Computed values

Within SCAN, orthorhombic Ta$_{3}$Pd (Cmmm, No. 65) (8 GPa) is found to have a density of states within about 0.2 eV of the Fermi energy of 0.861 states/eV per atom and an avg. Fermi velocity v$_{F}$ of 4.467 10⁵ m/s.